Computed values

Within r2SCAN+U, FrV(SO4)2 in P-3, trigonal is found to have a T_C of 2.1 K, a mean-field estimate of the ordering temperature of 4.4 K, a Weiss temperature of 4.4 K and a width of the magnon spectrum of 1.7 meV.